formula, symmetry, method, real part of the dielectric function at 633 nm, absorptive part ε2 of the complex permittivity for 633 nm light
Sc₅Pt₄In, #123, r²SCAN, -4.4, 9.2
Ca2Pd2Sn, Immm, r²SCAN, -5.2, 9.1
Sc₂RhAl, #123, r²SCAN, 0.34, 18
TiPd₄Pt₃, #71, r²SCAN, -16, 33